First-principles data

Calculations on Hf₅TaVC₃ in P3m1 with WC (remark: another spin order may be lower) yield a total spin moment of 1.19 μB per formula unit.
Calculations on Tl₂BaSnS₄ in P2₁2₁2 with r2SCAN+rVV10 yield a total spin moment of 0.00 μB per formula unit.
With HSE06, we obtain for FeB-type manganese monoboride in Pnma a total spin moment of 3.1 μB per formula unit.
Calculations on MnHgS₂ in P3m1 with r²SCAN (remark: another spin order may be lower) yield a total spin moment of 5.0 μB per formula unit.
Calculations on Dy₄Se₇ in P-4m2 with r²SCAN (remark: 4f moments left out) yield a total spin moment of 0.00 μB per formula unit.
With r2SCAN+rVV10, we obtain for Sn₂GeI₆ in Fddd a total spin moment of 0.00 μB per formula unit.
Calculations on MgCdHgCuO₄ in Cm with PBEsol (remark: another spin order may be lower) yield a total spin moment of 0.96 μB per formula unit.
Calculations on Sr2YCoO5 in P4/mmm with r2SCAN+U (remark: the magnetic order is undecided) yield a total spin moment of 0.00 μB per formula unit.
With PBEsol+U, we obtain for Rb₂UBr₆ in Fm-3m a total spin moment of 2.00 μB per formula unit.
Calculations on MgAg₃Sn in Cmcm with r²SCAN yield a total spin moment of 0.00 μB per formula unit.
With r²SCAN, we obtain for chalcopyrite cadmium tin phosphide in I-42d a total spin moment of 0.00 μB per formula unit.
Calculations on Ca₃Mn₂CrO₈ in P2₁ with r²SCAN (remark: another spin order may be lower) yield a total spin moment of 10.00 μB per formula unit.
With PBEsol+SOC, we obtain for TlFeB₂O₆ in R-3 (remark: not the ground state) a total spin moment of 4.99 μB per formula unit.
Calculations on Sn3ICl5 in Amm2 with optB86b-vdW yield a total spin moment of 0.00 μB per formula unit.
Calculations on Hf₂ZrFe₂Pd₂As₄ in Pm with r²SCAN yield a total spin moment of 4.14 μB per formula unit.
Calculations on Ce2IrRh5B2 in I4/mmm with r²SCAN yield a total spin moment of 0.19 μB per formula unit.
With HLE17, we obtain for Sr3Cr2O8 in R-3m a total spin moment of 2.00 μB per formula unit.
Calculations on Ni₃MoO₆ in C2/m with r2SCAN+U (remark: the magnetic order is undecided) yield a total spin moment of 1.0 μB per formula unit.
Calculations on CsGaTe₂ in C2/c with r2SCAN+rVV10 yield a total spin moment of 0.00 μB per formula unit.
With LDA, we obtain for ZrMoSe₄ in C2/m a total spin moment of 0.00 μB per formula unit.
Calculations on Ca₂Mg₂Al₁₅ in R-3m with r²SCAN yield a total spin moment of 0.00 μB per formula unit.
Calculations on Ni5Si in Pmmn with HSE06 (remark: another spin order may be lower) yield a total spin moment of 2.89 μB per formula unit.
With r2SCAN+rVV10, we obtain for PbBi₂Se₄ in R-3m a total spin moment of 0.00 μB per formula unit.
Calculations on Y3NiSi3 in Imm2 with r²SCAN yield a total spin moment of 0.79 μB per formula unit.
Calculations on KSrAs in P-6m2 with HSE06 yield a total spin moment of 0.00 μB per formula unit.
With r²SCAN, we obtain for rhombohedral barium cerate in R-3c a total spin moment of 0.00 μB per formula unit.
Calculations on Sc₂GaAlTe₆ in Pmn2₁ with r²SCAN yield a total spin moment of 0.00 μB per formula unit.
With HSE06, we obtain for Ag₂ZnSiTe₄ in I-4 a total spin moment of 0.00 μB per formula unit.
With MS-PBEl, we obtain for MoCdInF₆ in P312 (remark: another spin order may be lower) a total spin moment of 3.00 μB per formula unit.
With r²SCAN, we obtain for Be₁₅CdSn₁₆P₃₂ in P-4 a total spin moment of 0.00 μB per formula unit.
With r²SCAN, we obtain for CrNiB in Pnma a total spin moment of 0.00 μB per formula unit.
With r²SCAN, we obtain for LaNiSnH₂ in P6₃/mmc a total spin moment of 0.00 μB per formula unit.